Q: What does HSE06 hybrid DFT give for hexagonal close-packed Tm?
A: The volume of the unit cell (2 atoms) is 62.42 Å³ and the volume per atom is 31.21 Å³.

Task: estimate the DFT (PBEsol) result for Ga3N2P (P63mc).
Answer: volume of the unit cell 167.8 Å³ and number of atoms in the cell 12

Task: estimate the HSE06 hybrid DFT result for Cu₃Ag (#65).
Answer: volume of the unit cell (8 atoms) 108.5 Å³ and volume per atom 13.56 Å³

Q: What does r2SCAN meta-GGA give for Gd3NiRh2Sn3 (P-62m)?
A: The volume of the unit cell (Z = 1) is 187.6 Å³ and the volume per atom is 20.84 Å³.

Task: estimate the DFT-LDA result for NbMoSe₂Te₂ (#6).
Answer: unit cell volume (12 atoms) 273.5 Å³

Q: What does r2SCAN+rVV10 give for Mn₂Te₂Se (#164)?
A: The unit cell volume is 1889 Å³ and the number of atoms in the cell is 80.

Task: estimate the r2SCAN meta-GGA result for TaRuCo₂ (#139).
Answer: volume of the conventional unit cell 101.9 Å³, number of formula units Z 2 and volume per atom 12.73 Å³

Task: estimate the r2SCAN+rVV10 result for BiSc₂O₂ (#139).
Answer: unit cell volume 169.1 Å³ and number of atoms in the cell 10

Q: What does GFN1-xTB (tight binding) give for C₇Si₅ (#5)?
A: The volume of the conventional unit cell is 248.1 Å³ and the number of formula units Z is 2.

Task: estimate the r2SCAN meta-GGA result for Pt5Ag (P4/mmm).
Answer: volume of the conventional unit cell (6 atoms) 93.47 Å³

Q: What does r2SCAN+rVV10 give for RbMg₂In₂Cl₇ (#12)?
A: The conventional cell volume (Z = 2) is 627.8 Å³.

Q: What does r2SCAN meta-GGA give for Gd₂Co₃P₄ (#115)?
A: The cell volume V is 136.1 Å³ and the number of formula units Z is 1.

Q: What does r2SCAN+rVV10 give for ZrTi2O (Cmmm)?
A: The unit cell volume (Z = 2) is 117.5 Å³.

Task: estimate the rev-vdW-DF2 result for cubic ZrOS.
Answer: conventional cell volume (Z = 4) 186.5 Å³

Task: estimate the r2SCAN meta-GGA result for Ca2Th3Ge3C (P63/mcm).
Answer: unit cell volume 439.4 Å³ and number of formula units Z 2

Q: What does r2SCAN+rVV10 give for RbBa₂Ca₂H₉ (#166)?
A: The cell volume V (hexagonal axes) is 688.4 Å³, the number of atoms in the cell is 42 and the volume per atom is 16.39 Å³.

Task: estimate the r2SCAN meta-GGA result for Ti₃TaN₂ (#63).
Answer: unit cell volume 301.7 Å³ and number of formula units Z 4

Task: estimate the r2SCAN+rVV10 result for Rb2P3 (Fmmm).
Answer: unit cell volume (Z = 8) 1247 Å³

Q: What does r2SCAN meta-GGA give for Mn₄AlSi₃ (#146)?
A: The conventional cell volume (hexagonal axes, 24 atoms) is 296.2 Å³ and the volume per atom is 12.34 Å³.

Q: What does DFT (PBEsol) give for Be₃ZnO₄ (#121)?
A: The unit cell volume (16 atoms) is 127.0 Å³.

Task: estimate the r2SCAN meta-GGA result for Mn₅As₄ (#36).
Answer: volume of the unit cell 622.1 Å³ and number of formula units Z 4

Task: estimate the SevenNet-0 (machine-learned potential) result for SnSi3 (R3m).
Answer: unit cell volume (hexagonal axes, 12 atoms) 281.4 Å³

Task: estimate the SevenNet-l3i5 (machine-learned potential) result for NiCoAl₂ (#123).
Answer: conventional cell volume (4 atoms) 47.52 Å³

Task: estimate the r2SCAN meta-GGA result for Th2Zn17-type Sm2Fe15Al2 (R-3m).
Answer: volume of the unit cell (hexagonal axes) 809.4 Å³ and number of formula units Z 3

Q: What does DFT (PBEsol) give for ordered Ga₀.₅Al₀.₅P (#160)?
A: The unit cell volume (hexagonal axes, 12 atoms) is 243.5 Å³.

Q: What does r2SCAN meta-GGA give for CuAl2-type Ta₂Ni (#140)?
A: The unit cell volume is 185.8 Å³, the number of formula units Z is 4 and the volume per atom is 15.48 Å³.

Task: estimate the DFT-LDA result for ScF₃ (#221).
Answer: unit-cell volume 62.70 Å³, number of atoms in the cell 4 and volume per atom 15.68 Å³

Task: estimate the r2SCAN meta-GGA result for CdSrICl₃ (#160).
Answer: cell volume (hexagonal axes, 18 atoms) 576.0 Å³

Task: estimate the r2SCAN meta-GGA result for Pd₅Bi₂Sb₂ (#12).
Answer: unit cell volume 357.7 Å³, number of atoms in the cell 18 and volume per atom 19.87 Å³

Q: What does DFT (PBE) give for BaLa₂CoO₅ (#140)?
A: The cell volume V (36 atoms) is 559.4 Å³.

Task: estimate the r2SCAN meta-GGA result for Sr₄LaO(BO₃)₃ (#8).
Answer: unit cell volume (36 atoms) 525.2 Å³

Task: estimate the DFT (PBE) result for ErMn₄C₄ (#137).
Answer: unit-cell volume 165.8 Å³, number of atoms in the cell 18 and volume per atom 9.210 Å³